DFT results

Task: estimate the r2SCAN+rVV10 result for α-CaF2(110) deposited on orthorhombic calcium bromide (110).
Answer: ideal work of separation 0.16 J m⁻², shortest interatomic distance across the interface 2.98 Å and interface dipole (ID) -0.24 eV

Q: What does r2SCAN+rVV10 give for cubic gallium antimonide (110) deposited on tetragonal InGaAs2(100) [zincblende (110)]?
A: The work of separation W_sep is 1.48 J m⁻², the shortest interatomic distance across the interface is 2.44 Å and the interfacial dipole step Δ_dip is -0.17 eV.

Task: estimate the r2SCAN+rVV10 result for hexagonal strontium(10-11) deposited on rhombohedral Y6WO12(11-20) (remark: this method failed a lab check: work of separation).
Answer: ideal work of separation 1.30 J m⁻²

Q: What does r2SCAN+rVV10 give for cubic ScPt(110) deposited on tetragonal CoPt(100)?
A: The ideal work of separation is 3.91 J m⁻², the shortest interatomic distance across the interface is 2.59 Å and the contact potential difference Φ(film) − Φ(substrate) is -1.03 eV.

Task: estimate the r2SCAN+rVV10 result for chromium(110) bonded to Al-terminated Ta2AlC(0001) (211 MAX type).
Answer: ideal work of separation 3.66 J m⁻², Wad (capped at 2γ_metal) 3.66 J m⁻² and interfacial separation 2.19 Å

Task: estimate the r2SCAN+rVV10 result for I4/mmm In(110) on P4/mmm FePd(001).
Answer: ideal work of separation 2.57 J m⁻², shortest interatomic distance across the interface 2.67 Å and contact potential difference Φ(film) − Φ(substrate) -0.608 eV

Q: What does r2SCAN+rVV10 give for Rh(001) on Pt2Si(100) (ThH2 structure) (remark: this method failed its lab check)?
A: The ideal work of separation is 3.98 J m⁻², the Wad (capped at 2γ_metal) is 3.98 J m⁻² and the wetting angle θ is 73 deg.

Task: estimate the r2SCAN+rVV10 result for tantalum nitride (10-10) [P-6m2] deposited on B1 magnesium oxide (100) (remark: this method failed a lab check: work of separation).
Answer: ideal work of separation 2.31 J m⁻²

Task: estimate the r2SCAN+rVV10 result for monoclinic niobium diarsenide (001) deposited on face-centered cubic gold(110), fit 2.
Answer: ideal work of separation 2.35 J m⁻², shortest interatomic distance across the interface 2.60 Å and contact potential difference Φ(film) − Φ(substrate) -1.05 eV

Q: What does r2SCAN+rVV10 give for tetragonal copper dialuminide (101) deposited on α-SrTa2O6(101) (remark: this method failed a lab check: work of separation)?
A: The ideal work of separation is 0.97 J m⁻².

Task: estimate the r2SCAN+rVV10 result for pyrite cobalt disulfide (100) deposited on cubic thorium mononitride (100).
Answer: ideal work of separation 2.40 J m⁻², shortest interatomic distance across the interface 2.76 Å and contact potential difference Φ(film) − Φ(substrate) 2.81 eV

Task: estimate the r2SCAN+rVV10 result for monoclinic copper germanium sulfide (010) deposited on monoclinic arsenic telluride (001).
Answer: ideal work of separation 0.33 J m⁻², shortest interatomic distance across the interface 2.46 Å and interface dipole (ID) 0.45 eV